Calculated properties

Crystal & Space group & Case & Method & Longest distance from Ta to its first shell of neighbours [Å] & Strain normal to the (001) plane [%] \\
\hline
Al$_4$Co$_4$TaTi$_3$ & Pmm2 & -0.5% biaxial strain in the (001) plane & r2SCAN meta-GGA & 2.834 & 0.569 \\